Simulation summary

Formula & Space group & Theory & Calculated optical absorption onset relative to Eg [eV] & Optical absorption edge at 10 μm⁻¹ (direct transitions only) [eV] & 589 nm absorption coefficient due to k-conserving transitions [per μm] & Ideal solar cell efficiency for a 0.5 μm thick absorber with direct absorption only [%] \\
\hline
In4I3Cl & Cmmm & r²SCAN+rVV10 shifted to the HSE06 gap & 0.37 & 2.55 & 4.2 & 22.8 \\
Sr2RhSbO6 & P2_1/c & r²SCAN shifted to the HSE06 gap & 0.25 & 2.62 & 0.34 & 15.9 \\
magnesium cadmium telluride (MgCdTe2) & P3m1 & r²SCAN+rVV10 shifted to the HSE06 gap & 0.12 & 2.69 & 2.5 & 21.8 \\
NaBr7 & P-1 & r²SCAN+rVV10 shifted to the HSE06 gap & 0.43 & 3.03 & 0.00 & 5.4 \\